Calculated properties

G0W0 from r²SCAN run on Cs4Pd (I4/mmm), start: r²SCAN finished: lifetime of electrons at 2 eV by G0W0 = 1.5 fs, inelastic mean free path of electrons at 2 eV by G0W0 = 0.3 nm, lifetime of holes at 2 eV by G0W0 = 3.3 fs, inelastic mean free path of holes at 2 eV by G0W0 = 0.2 nm, inelastic mean free path of electrons at 5 eV by G0W0 = 0.2 nm
PBEsol + spin-orbit coupling run on rock-salt ScSb (Fm-3m) finished: phonon-limited resistivity at 300 K = 16 μΩ cm